Simulation summary

formula & symmetry & functional & result \\
\hline
Fe2Co3Ge & P-3m1 & r²SCAN & unit cell volume 138.6 Å³; number of formula units Z 2; volume per atom 11.55 Å³ \\
Mg3Pt2Ge3 & Cmcm & r²SCAN & unit cell volume 569.6 Å³; number of formula units Z 4 \\
YCoOs & No. 74 & r²SCAN & unit cell volume 202.7 Å³; number of atoms in the cell 12; volume per atom 16.89 Å³ \\
Mg₂ZnBN₃ & No. 194 & rSCAN & cell volume V (14 atoms) 168.3 Å³ \\
Sr2Sb2O7 & Fd-3m & GGA-PBEsol & cell volume V 1194 Å³; number of formula units Z 8 \\
Co₆OF₁₁ & No. 8 & r2SCAN+U & volume of the conventional unit cell (Z = 2) 412.9 Å³ \\
Ba2Mn2Ni4BeSiAs4 & I4/mmm & r²SCAN & unit-cell volume 502.9 Å³; number of atoms in the cell 28; volume per atom 17.96 Å³ \\
Ru₅Rh & No. 187 & MACE-MPA-0 (machine-learned potential) & unit-cell volume (Z = 1) 83.43 Å³ \\
B2 ScAl & No. 221 & r²SCAN & volume of the conventional unit cell (Z = 1) 38.27 Å³ \\
Ga₃AlO₆ & No. 146 & PBE+D3(BJ) & unit cell volume (hexagonal axes) 287.4 Å³; number of formula units Z 3; volume per atom 9.581 Å³ \\
Y₃Bi₂Te & No. 71 & r2SCAN+rVV10 & cell volume V 365.0 Å³; number of atoms in the cell 12 \\
Ga8P7N & Fm-3m & MACE-MPA-0 (machine-learned potential) & conventional cell volume 1021 Å³; number of formula units Z 4 \\
PtSn₁₂Ge₁₁O₄₈ & No. 65 & B3LYP & unit cell volume (144 atoms) 1581 Å³; volume per atom 10.98 Å³ \\
SiSeS & No. 46 & r2SCAN+rVV10 & unit cell volume (Z = 4) 315.2 Å³ \\
Ta3TiC4 & Pm-3m & HSE & cell volume 86.07 Å³; number of atoms in the cell 8 \\
La16SnSi11 & P-4 & r²SCAN & unit cell volume 827.1 Å³; number of formula units Z 1; volume per atom 29.54 Å³ \\